Task: estimate the r2SCAN + spin-orbit coupling result for Tl2BaO2 (R-3m).
Answer: r2SCAN gap with the coupling 1.86 eV

Task: estimate the r2SCAN + spin-orbit coupling result for hexagonal La3ZnAlS7 (P63, No. 173).
Answer: r2SCAN gap with the coupling 2.68 eV

Task: estimate the r2SCAN + spin-orbit coupling result for triclinic C4H4O2N2 (P-1, No. 2).
Answer: r2SCAN gap with the coupling 2.51 eV

Q: What does r2SCAN + spin-orbit coupling give for orthorhombic AgMg2F5 (Cmcm, No. 63)?
A: The r2SCAN gap with the coupling is 2.73 eV.

Task: estimate the r2SCAN + spin-orbit coupling result for monoclinic KBaSiO3(OH) (P21, No. 4).
Answer: r2SCAN gap with the coupling 4.65 eV

Task: estimate the r2SCAN + spin-orbit coupling result for K4CaU3O12 (Im-3m).
Answer: r2SCAN gap with the coupling 1.80 eV